First-principles data

- GaInO$_{4}$Zn in P2/m, oxygen vacancy complexed with substitutional nitrogen on the oxygen site, an ordered alloy: DFT-HSE06 binding energy for $\mathrm{N_{O}}^{0}$ + $\mathrm{V_{O}}^{2+}$ ⇌ ($\mathrm{N_{O}}$–$\mathrm{V_{O}}$)$^{2+}$ (positive means attraction) -0.05 eV, binding energy for $\mathrm{N_{O}}^{-}$ + $\mathrm{V_{O}}^{2+}$ ⇌ ($\mathrm{N_{O}}$–$\mathrm{V_{O}}$)$^{+}$ (positive means attraction) 1.04 eV, binding energy for $\mathrm{N_{O}}^{-}$ + $\mathrm{V_{O}}^{0}$ ⇌ ($\mathrm{N_{O}}$–$\mathrm{V_{O}}$)$^{-}$ (positive means attraction) 0.37 eV
- Ag$_{2}$HfZr in P4mm: DFT-r2SCAN heat of formation -0.12 eV/atom
- AgAu in P4/nmm: rev-vdW-DF2 heat of formation -0.03 eV/atom [experiment: Ag0.5Au0.5 (alloy, Fm-3m): formation enthalpy -0.95 kcal/mol (solid solution)]
- C$_{4}$Ge$_{2}$PbSn$_{5}$ in P1: DFT-PBEsol electronic density of states near the Fermi level (within about 0.4 eV) 0.122 states/eV per atom, Hill shear modulus 52.10 GPa, Hill-averaged Young's modulus 130.7 GPa, highest Γ-point phonon frequency of the simulation cell 566.8 1/cm, enthalpy of mixing ΔH$_{mix}$ from the Imm2 end members Pb$_{3}$C$_{2}$Ge and Sn$_{3}$C$_{2}$Ge 4.601 meV/atom, polycrystalline Poisson's ratio ν (Hill average) 0.254
- Ni3Sn-type InSc$_{3}$: DFT-PBEsol current-weighted average electron MFP ⟨ℓ⟩ at 300 K 5.7 nm, transport spin polarization P (majority minus minority) -43 %
- silver subfluoride (Ag2F) in P-3m1, (10-10) surface, ending in Ag over F: DFT-r2SCAN outward relaxation of surface Ag atoms relative to the slab center -0.43 Å
- AcNaS$_{2}$ in I4$_{1}$/amd, at 300 K: r²SCAN+rVV10 third- to second-order force ratio F$_{3}$/F$_{2}$ in percent at classical thermal displacements 19, percentage of the inverse lifetime of heat-carrying phonons due to four-phonon collisions 24, percentage contribution of tunneling to thermal conductivity 7
- Br$_{2}$S$_{2}$V in P-1: r²SCAN+rVV10 shifted to the HSE06 gap calculated onset–gap separation (E$_{onset}$ − E$_{gap}$) 0.10 eV, direct optical absorption onset E$_{onset}$ at 10 μm⁻¹ 3.11 eV, direct contribution to the absorption coefficient at 589 nm 0.00 per μm, limiting efficiency of a 0.5-micrometre-thick solar cell based on the direct absorption spectrum 10.1 %